{"compound": "Cr2TiO4", "space_group": "I4_1/amd", "method": "r²SCAN+U", "maximum phonon frequency [cm-1]": 811, "ω_LO,max at Γ [cm-1]": 801, "phonon band centre [cm-1]": 359, "T_D derived from the average phonon frequency [K]": 689, "maximum phonon gap [cm-1]": 132, "zero-point energy correction [meV per atom]": 66.8}
{"compound": "sodium thioarsenite (Na3AsS3)", "space_group": "P2_13", "method": "r²SCAN", "maximum phonon frequency [cm-1]": 378, "ω_LO,max at Γ [cm-1]": 377, "phonon band centre [cm-1]": 170, "T_D derived from the average phonon frequency [K]": 326, "maximum phonon gap [cm-1]": 80, "zero-point energy correction [meV per atom]": 31.6}
{"compound": "K3Gd(BH4)6", "space_group": "P21/c", "method": "r²SCAN", "maximum phonon frequency [cm-1]": 2503, "phonon band centre [cm-1]": 1028, "T_D derived from the average phonon frequency [K]": 1972, "maximum phonon gap [cm-1]": 949, "zero-point energy correction [meV per atom]": 191.2, "constant-volume specific heat (Cv, 298 K) [J/g·K]": 1.03}
{"compound": "CrH16C8O2Br2", "space_group": "P-1", "method": "r²SCAN+rVV10", "maximum phonon frequency [cm-1]": 3127, "phonon band centre [cm-1]": 1209, "T_D derived from the average phonon frequency [K]": 2318, "maximum phonon gap [cm-1]": 1499, "zero-point energy correction [meV per atom]": 224.8, "constant-volume specific heat (Cv, 298 K) [J/g·K]": 0.729}